Ga4Al2As5Sb in P3m1 / DFT (PBEsol) / unit cell volume: 284.8 Å³ / number of atoms in the cell: 12
marcasite-type osmium diphosphide in Pnnm / hybrid DFT (HSE06) / unit cell volume: 87.06 Å³ / number of atoms in the cell: 6
Pt$_3$Fe$_8$Mn in P2/m / HISS (remark: not the ground state; doubtful: the cell isn't fully relaxed) / unit cell volume (Z = 1): 171.1 Å³
TiSe$_2$ (titanium(IV) selenide) in P4$_2$/mnm / hybrid DFT (HSE06) / unit cell volume (6 atoms): 135.1 Å³ / volume per atom: 22.51 Å³
SnYLa$_5$SiC$_2$ in Immm / hybrid DFT (HSE06) / unit cell volume (Z = 2): 537.0 Å³
ZnCdSr$_4$P$_4$ in P2$_1$/m / DFT (r2SCAN) / unit cell volume: 523.8 Å³ / number of atoms in the cell: 20
Ga$_3$Pd$_2$Pr in P6/mmm / DFT (PBEsol) / unit cell volume (Z = 1): 106.0 Å³ / volume per atom: 17.66 Å³
Al$_3$LuO$_6$ in R3 / SevenNet-l3i5 (machine-learned potential) / unit cell volume (hexagonal axes): 292.2 Å³ / number of formula units Z: 3 / volume per atom: 9.741 Å³
type-II clathrate Na$_3$Si$_{17}$ / revTPSS / unit cell volume: 3174 Å³ / number of formula units Z: 8
AgCa$_2$PCl$_2$ in P6$_3$/mmc / r²SCAN+rVV10 / unit cell volume: 294.1 Å³ / number of atoms in the cell: 12
Eu$_2$Sr$_2$SbAsO in I4mm / r²SCAN+rVV10 / unit cell volume: 388.9 Å³ / number of atoms in the cell: 14 / volume per atom: 27.78 Å³
In$_3$P$_2$ in R-3m / PET-OMAD-S (machine-learned potential) / unit cell volume (hexagonal axes, 15 atoms): 328.6 Å³